Calculated properties

Formula, Functional, Remark, Result
film of face-centered cubic aluminum (111) on hexagonal hafnium (0001), r²SCAN+rVV10, -, work of interfacial separation 3.34 J m⁻²; shortest nearest-neighbor distance across the interface 2.72 Å; Φ(Al) − Φ(Hf) -0.522 eV
Imm2 Cu2GeTe3(101) on P63/mmc Ru(0001), r²SCAN+rVV10, -, work of interfacial separation 2.51 J m⁻²; shortest nearest-neighbor distance across the interface 2.45 Å; Φ(Cu2GeTe3) − Φ(Ru) -0.593 eV
film of rhombohedral Sr3P2O8 (01-15) on monoclinic ScAl3N4 (010) [wurtzite (11-20)], r²SCAN+rVV10, -, work of interfacial separation 1.12 J m⁻²; shortest nearest-neighbor distance across the interface 1.90 Å; interface dipole -0.565 eV
film of cubic calcium sulfide (100) on orthorhombic dicalcium germanide (001), r²SCAN+rVV10, -, work of interfacial separation 0.779 J m⁻²; shortest nearest-neighbor distance across the interface 2.79 Å; interface dipole -0.302 eV
film of rhombohedral bismuth selenide (0001) on high-temperature barium germanate (001), r²SCAN+rVV10, -, work of interfacial separation 0.278 J m⁻²; shortest nearest-neighbor distance across the interface 2.95 Å; interface dipole 0.398 eV
film of hexagonal molybdenum diselenide (0001) on tetragonal Cu2HgSiTe4 (110), r²SCAN+rVV10, -, work of interfacial separation 0.23 J m⁻²; shortest nearest-neighbor distance across the interface 2.45 Å; interface dipole -0.45 eV
film of K2NiF4-type Ba2ZrS4 (001) on bixbyite lutetium oxide (100), r²SCAN+rVV10, -, work of interfacial separation 1.36 J m⁻²; shortest nearest-neighbor distance across the interface 2.29 Å; interface dipole 0.48 eV
F-43m AlAs(110) on Pnma CsPbBr3(010), r²SCAN+rVV10, -, work of interfacial separation 0.622 J m⁻²; shortest nearest-neighbor distance across the interface 2.46 Å; interface dipole 0.281 eV
film of cubic zinc sulfide (100) on normal spinel magnesium indium sulfide (100), r²SCAN+rVV10, -, work of interfacial separation 1.74 J m⁻²; shortest nearest-neighbor distance across the interface 2.33 Å; interface dipole 0.661 eV
titanium nitride (001)/molybdenum disilicide (001) (molybdenum disilicide structure) interface, r²SCAN+rVV10, -, work of separation (WoS) 1.88 J m⁻²; adhesion work (no more than twice the surface energy of the metal) 1.88 J m⁻²; interfacial distance 2.32 Å
film of α-GaF3 (11-20) on trigonal SrMg2As2 (10-11), r²SCAN+rVV10, -, work of interfacial separation 0.89 J m⁻²; shortest nearest-neighbor distance across the interface 1.90 Å; interface dipole 2.47 eV
Pnma LaScO3(100) on P-4m2 AlInP2(112) [zincblende (110)], r²SCAN+rVV10, -, work of interfacial separation 1.64 J m⁻²; shortest nearest-neighbor distance across the interface 1.79 Å; interface dipole -1.39 eV
Cu3Au(111) on MoN(10−10) (δ-MoN structure), r²SCAN+rVV10, -, work of separation (WoS) 2.19 J m⁻²; adhesion work (no more than twice the surface energy of the metal) 2.19 J m⁻²; equilibrium wetting angle θ_eq 70 °; interfacial distance 1.82 Å
R-3m PdCoO2(0001) on Pm-3m ThRh3(111), r²SCAN+rVV10, -, work of interfacial separation 4.52 J m⁻²; shortest nearest-neighbor distance across the interface 2.73 Å; Φ(PdCoO2) − Φ(ThRh3) 0.40 eV
barium (110)/Y-ended yttrium diboride (11−21) (aluminium diboride structure) interface, r²SCAN+rVV10, -, work of separation (WoS) 1.20 J m⁻²; adhesion work (no more than twice the surface energy of the metal) 0.80 J m⁻²; equilibrium wetting angle θ_eq 0 °; interfacial distance 2.35 Å
film of body-centered cubic niobium (100) on orthorhombic InGaN2 (010) [wurtzite (10-10)], r²SCAN+rVV10, this method failed a lab check: work of separation, work of interfacial separation 3.51 J m⁻²
film of orthorhombic calcium titanate (001) on monoclinic strontium metaniobate (010), r²SCAN+rVV10, -, work of interfacial separation 1.78 J m⁻²; shortest nearest-neighbor distance across the interface 1.95 Å; interface dipole -0.262 eV
film of Fe2P-type palladium silicide (10-10) on hexagonal SrCuAs (10-10), r²SCAN+rVV10, this method failed a lab check: work of separation, work of interfacial separation 1.87 J m⁻²
film of cubic iridium (111) on tetragonal nickel fluoride (101), r²SCAN+rVV10, this method failed a lab check: work of separation, work of interfacial separation 1.23 J m⁻²
I4/mcm Zr2Ni(110) on P63/mmc NbSe2(0001), r²SCAN+rVV10, -, work of interfacial separation 3.15 J m⁻²; shortest nearest-neighbor distance across the interface 2.65 Å; Φ(Zr2Ni) − Φ(NbSe2) -2.26 eV
film of tetragonal CdZnTe2 (100) [zincblende (110)] on orthorhombic BaPdS2 (110), r²SCAN+rVV10, -, work of interfacial separation 0.49 J m⁻²; shortest nearest-neighbor distance across the interface 2.60 Å; interface dipole 1.67 eV
"Fm-3m Al(110) on P63/mmc MnSb(10-10), fit 2", r²SCAN+rVV10, -, work of interfacial separation 1.47 J m⁻²; shortest nearest-neighbor distance across the interface 2.69 Å; Φ(Al) − Φ(MnSb) -0.378 eV
Pm-3m ScPd3(110) on Im-3m Mo(110), r²SCAN+rVV10, -, work of interfacial separation 4.09 J m⁻²; shortest nearest-neighbor distance across the interface 2.54 Å; Φ(ScPd3) − Φ(Mo) -0.166 eV
P-3m1 TiSe2(0001) on Fm-3m Ni(110), r²SCAN+rVV10, -, work of interfacial separation 1.69 J m⁻²; shortest nearest-neighbor distance across the interface 2.28 Å; Φ(TiSe2) − Φ(Ni) 1.14 eV
bilayer Td-MoTe2, r²SCAN+rVV10, this method failed a lab check: work of separation, interlayer separation energy 0.33 J m⁻²
film of cubic ZrIr3 (100) on orthorhombic Y3Ge5 (001), r²SCAN+rVV10, -, work of interfacial separation 5.84 J m⁻²; shortest nearest-neighbor distance across the interface 2.43 Å; Φ(ZrIr3) − Φ(Y3Ge5) 0.747 eV
Fm-3m BaO(100) on Fm-3m CaS(100), r²SCAN+rVV10, -, work of interfacial separation 0.988 J m⁻²; shortest nearest-neighbor distance across the interface 2.62 Å; interface dipole -2.21 eV
Na(110) on NbC(001) (rock salt structure), r²SCAN+rVV10, -, work of separation (WoS) 1.01 J m⁻²; adhesion work (no more than twice the surface energy of the metal) 0.526 J m⁻²; equilibrium wetting angle θ_eq 0 °; interfacial distance 2.54 Å
film of orthorhombic perovskite barium titanate (010) on orthorhombic perovskite yttrium scandate (001), r²SCAN+rVV10, -, work of interfacial separation 2.72 J m⁻²; shortest nearest-neighbor distance across the interface 2.05 Å; interface dipole -0.232 eV
film of hexagonal cobalt (0001) on cubic strontium zirconate (100), r²SCAN+rVV10, this method failed a lab check: work of separation, work of interfacial separation 1.37 J m⁻²
film of face-centered cubic aluminum (110) on hexagonal calcium monophosphide (10-10), r²SCAN+rVV10, this method failed a lab check: work of separation, work of interfacial separation 1.67 J m⁻²
P-43m Cu3NbSe4(110) on P63/mmc WSe2(0001), r²SCAN+rVV10, -, work of interfacial separation 0.332 J m⁻²; shortest nearest-neighbor distance across the interface 2.37 Å; interface dipole 0.554 eV